First-principles data

Ni2Ge [P63/mmc, No. 194] was studied in r2SCAN, where its volume of the unit cell (Z = 2) equals 69.00 Å³. β-cristobalite SiO2 [I-42d] was studied in PBEsol, where its volume of the unit cell (12 atoms) equals 184.0 Å³. Within PBEsol, VCrGaC [P-3m1] is found to have a volume of the unit cell (Z = 2) of 89.20 Å³. ZnS [P63/mmc] was studied in PET-OMAD-S (machine-learned potential), where its volume of the unit cell equals 64.05 Å³, its number of formula units Z equals 2 and its volume per atom equals 16.01 Å³.